Computed values

When monoclinic BYF (BaY2F8) [#12] is calculated with r2SCAN, the G is 38 GPa and the Young's modulus E is 99 GPa.
We ran r2SCAN+rVV10 on Cs2PaBr2Cl4 [C2/m] and found that its formation energy relative to the convex hull is 3 meV atom⁻¹, its cohesive energy is 4.12 eV atom⁻¹, its D_calc is 4.36 g/cc and its SOC-corrected formation energy is -2.272 eV atom⁻¹.
We ran HSE06+D3 on a free-standing 2D crystal of lutetium oxide bromide (LuOBr) (parallel bilayer, Br-on-Lu stacking) and found that its computed lowest direct bandgap is 5.226 eV and its adhesion energy between the two layers is 0.181 J m-2.
We ran r2SCAN shifted to the HSE06 gap on cubic platinum disulphide (PtS2) [#227] and found that its static refractive index n(0) is 3.24, its high-frequency dielectric constant ε_∞ is 10.5, its real refractive index (589 nm) is 4.00, its direct absorption edge (α = 1 μm⁻¹) is 2.20 eV, its computed absorption onset relative to the band gap is 0.09 eV and its direct absorption edge (α = 10 μm⁻¹) is 2.45 eV.
We ran HSEsol on monoclinic zinc diarsenide and found that its computed E_g (direct) is 0.88 eV. Experiment gives it a band gap of 0.92 eV.
We ran HSE06 on monoclinic SrCa3Hf4O12 [#6] and found that its net magnetic moment μ is 0.00 μB/atom.
We ran HSE06 on rhombohedral CaBi2SnO6 [#146] and found that its computed lowest direct bandgap is 4.407 eV, its arithmetic mean of the Voigt and Reuss shear moduli is 29.29 GPa, its Young's modulus E in the Hill approximation is 75.55 GPa, its elastic constant C11 is 139.4 GPa, its elastic constant C12 is 81.27 GPa and its elastic constant C13 is 16.03 GPa.
When tetragonal LaKF4 [#123] (lattice parameters set to LaAgF4 values) is calculated with r2SCAN, the bulk modulus K is 83 GPa.
We ran G0W0 from r2SCAN, with spin-orbit coupling where it matters, averaged at 300 K, over all directions on GaS [R-3m] (start: r²SCAN, carriers: holes) and found that its average hole effective mass (G0W0) is 0.52 mₑ.
When trigonal HfTi2C3 [#164] is calculated with r2SCAN, the Ti NQCC (absolute value) is 1.01 MHz and the Ti NQR frequency ν_NQR (highest line) is 0.216 MHz.
We ran r2SCAN on Sb-121 Mossbauer data on tetragonal Nb2AlSb3 [#115] and found that its mean IS (vs. InSb) is 1.18 mm/s.
We ran r2SCAN+U on triclinic MgNb4VO12 [#1] and found that its formation energy relative to the convex hull is 65 meV atom⁻¹ and its D_calc is 4.87 g/cc.